First-principles data

1. tetragonal In₄Ag₃Ba₂Ge (space group P4̄m2, no. 115): r2SCAN mean Bader basin volume (Ba) 28.4 Å³, mean Bader basin volume (Ag) 26.3 Å³, mean Bader basin volume (In) 26.3 Å³, mean Bader basin volume (Ge) 27.0 Å³
2. rhombohedral La₂ON (space group R3̄m, no. 166): r2SCAN mean Bader basin volume (La) 20.4 Å³, mean Bader basin volume (O) 14.2 Å³, mean Bader basin volume (N) 15.9 Å³
3. orthorhombic MgK₂O₂ (space group Ibam, no. 72): r2SCAN mean Bader basin volume (K) 19.3 Å³, mean Bader basin volume (Mg) 5.1 Å³, mean Bader basin volume (O) 20.3 Å³
4. LaZnInSe3 (space group P21/m): r²SCAN+rVV10 mean Bader basin volume (La) 21.9 Å³, mean Bader basin volume (Zn) 13.9 Å³, mean Bader basin volume (In) 30.4 Å³, mean Bader basin volume (Se) 32.0 Å³
5. trigonal PaNaKI₆ (space group P3̄1c, no. 163): r²SCAN+rVV10 mean Bader basin volume (K) 22.8 Å³, mean Bader basin volume (Na) 10.0 Å³, mean Bader basin volume (Pa) 22.5 Å³, mean Bader basin volume (I) 56.1 Å³
6. cubic AgLaSrGe (space group F4̄3m, no. 216): r2SCAN mean Bader basin volume (Sr) 19.4 Å³, mean Bader basin volume (La) 25.0 Å³, mean Bader basin volume (Ag) 30.5 Å³, mean Bader basin volume (Ge) 35.6 Å³
7. tetragonal Ag₂PtNi (space group P4mm, no. 99): r2SCAN mean Bader basin volume (Ni) 11.0 Å³, mean Bader basin volume (Pt) 17.3 Å³, mean Bader basin volume (Ag) 16.1 Å³
8. Sc6VBi2 (space group P-62m): r2SCAN mean Bader basin volume (Sc) 15.0 Å³, mean Bader basin volume (V) 41.0 Å³, mean Bader basin volume (Bi) 41.9 Å³
9. tetragonal Rh₂RuMg₂Sc₅ (space group P4/mbm, no. 127): r2SCAN mean Bader basin volume (Sc) 12.8 Å³, mean Bader basin volume (Mg) 16.1 Å³, mean Bader basin volume (Ru) 35.1 Å³, mean Bader basin volume (Rh) 34.4 Å³
10. monoclinic K₂Co(CO₃)₂·4H₂O (space group P2₁/c, no. 14): r²SCAN+U+rVV10 mean Bader basin volume (K) 19.0 Å³, mean Bader basin volume (Co) 9.3 Å³, mean Bader basin volume (H) 1.6 Å³, mean Bader basin volume (C) 3.4 Å³, mean Bader basin volume (O) 16.2 Å³
11. monoclinic MnBaSe₃ (space group P2₁/m, no. 11): r²SCAN+rVV10 mean Bader basin volume (Ba) 26.8 Å³, mean Bader basin volume (Mn) 11.4 Å³, mean Bader basin volume (Se) 30.3 Å³
12. HfTiMoNi (space group F-43m): r2SCAN mean Bader basin volume (Hf) 14.1 Å³, mean Bader basin volume (Ti) 10.5 Å³, mean Bader basin volume (Mo) 21.2 Å³, mean Bader basin volume (Ni) 16.8 Å³
13. tetragonal BiPbS₂F (space group P4/nmm, no. 129): r²SCAN+rVV10 mean Bader basin volume (Pb) 21.0 Å³, mean Bader basin volume (Bi) 23.0 Å³, mean Bader basin volume (S) 27.8 Å³, mean Bader basin volume (F) 12.7 Å³
14. orthorhombic FeNiF₄ (space group Pnc2, no. 30): r²SCAN+U mean Bader basin volume (Ni) 8.8 Å³, mean Bader basin volume (Fe) 9.6 Å³, mean Bader basin volume (F) 12.8 Å³
15. triclinic Sn₂Hg₃Ag₄Se₉ (space group P1, no. 1): r²SCAN+rVV10 mean Bader basin volume (Ag) 22.6 Å³, mean Bader basin volume (Hg) 26.0 Å³, mean Bader basin volume (Sn) 21.6 Å³, mean Bader basin volume (Se) 30.3 Å³
16. orthorhombic WIn₂O₆ (space group Pnnm, no. 58): r2SCAN mean Bader basin volume (In) 11.9 Å³, mean Bader basin volume (W) 8.6 Å³, mean Bader basin volume (O) 14.6 Å³
17. trigonal HfInCsF₆ (space group P312, no. 149): r2SCAN mean Bader basin volume (Cs) 39.1 Å³, mean Bader basin volume (In) 31.5 Å³, mean Bader basin volume (Hf) 9.8 Å³, mean Bader basin volume (F) 18.4 Å³
18. Cr2RuRh (space group Pmmn): r2SCAN mean Bader basin volume (Cr) 10.2 Å³, mean Bader basin volume (Ru) 16.6 Å³, mean Bader basin volume (Rh) 16.5 Å³
19. tetragonal IrNb₅Ta₂ (space group I4/mmm, no. 139): r2SCAN mean Bader basin volume (Ta) 18.2 Å³, mean Bader basin volume (Nb) 15.9 Å³, mean Bader basin volume (Ir) 23.2 Å³
20. Mg2Pd2Pt3 (space group C2/m): r2SCAN mean Bader basin volume (Mg) 5.2 Å³, mean Bader basin volume (Pd) 18.0 Å³, mean Bader basin volume (Pt) 20.4 Å³
21. monoclinic gallium tantalate (space group C2/m, no. 12): r2SCAN mean Bader basin volume (Ga) 7.2 Å³, mean Bader basin volume (Ta) 9.6 Å³, mean Bader basin volume (O) 14.2 Å³
22. BaAl4Te7 (space group Pc): r²SCAN+rVV10 mean Bader basin volume (Ba) 33.0 Å³, mean Bader basin volume (Al) 8.4 Å³, mean Bader basin volume (Te) 48.1 Å³
23. tetragonal Al₆CuLa (space group P4/mmm, no. 123): r2SCAN mean Bader basin volume (La) 23.4 Å³, mean Bader basin volume (Cu) 24.6 Å³, mean Bader basin volume (Al) 17.0 Å³
24. hexagonal Nb₄C₂SbAs (space group P6̄m2, no. 187): r2SCAN mean Bader basin volume (Nb) 13.0 Å³, mean Bader basin volume (C) 12.1 Å³, mean Bader basin volume (Sb) 24.7 Å³, mean Bader basin volume (As) 20.5 Å³